Simulation summary

iron(III) arsenate (FeAsO4) (I41md, tetragonal) by vdW-DF-C09 (remark: other calculations of this phase find no net moment) => total magnetic moment 1.00 μB/formula unit